r2SCAN predicts that OsCoCsP2 (I-4m2) has a first-neighbor distance r(Co–P) of 2.27 Å, a first-neighbor distance r(Os–P) of 2.27 Å and a first-neighbor distance r(Cs–P) of 3.64 Å. r2SCAN gives K2Li2PdO4 (C2/m) a first-neighbor distance r(Li–O) of 1.83 Å, a first-neighbor distance r(Pd–O) of 2.07 Å and a first-neighbor distance r(K–O) of 2.66 Å. r2SCAN predicts that clinopyroxene MgGeO3 has a first-neighbor distance r(Ge–O) of 1.71 Å and a first-neighbor distance r(Mg–O) of 2.02 Å. r2SCAN predicts that Ruddlesden-Popper Ti3Ca4O10 has a first-neighbor distance r(Ti–O) of 1.92 Å and a first-neighbor distance r(Ca–O) of 2.29 Å. r2SCAN gives PtZrGe (F-43m) a first-neighbor distance r(Pt–Ge) of 2.67 Å and a first-neighbor distance r(Zr–Pt) of 2.67 Å. r2SCAN gives Sc5TeSe4 (Immm) a first-neighbor distance r(Sc–Se) of 2.68 Å and a first-neighbor distance r(Sc–Te) of 2.78 Å. r2SCAN+rVV10 gives C12H10Cl2HgN4 (P-1) a first-neighbor distance r(C–H) of 1.08 Å, a nearest-neighbour spacing d(N–N) of 1.30 Å, a first-neighbor distance r(C–N) of 1.34 Å and a first-neighbor distance r(Hg–Cl) of 2.36 Å. r2SCAN+U+rVV10 gives NiClF2 (R-3m) a first-neighbor distance r(Ni–F) of 2.00 Å and a nearest-neighbour spacing d(Cl–Cl) of 2.98 Å. r2SCAN predicts that Sc3PaS6 (P21/m) has a first-neighbor distance r(Sc–S) of 2.53 Å and a first-neighbor distance r(Pa–S) of 2.82 Å. r2SCAN+U gives GaNiAg2F7 weberite a first-neighbor distance r(Ga–F) of 1.88 Å, a first-neighbor distance r(Ni–F) of 1.98 Å and a first-neighbor distance r(Ag–F) of 2.37 Å. r2SCAN+U+rVV10 predicts that Ga2MnCl8 (C2/m) has a first-neighbor distance r(Ga–Cl) of 2.13 Å and a first-neighbor distance r(Mn–Cl) of 2.54 Å. r2SCAN+rVV10 gives CuPt-ordered GaInAs2 (R3m) a first-neighbor distance r(Ga–As) of 2.44 Å and a first-neighbor distance r(In–As) of 2.58 Å.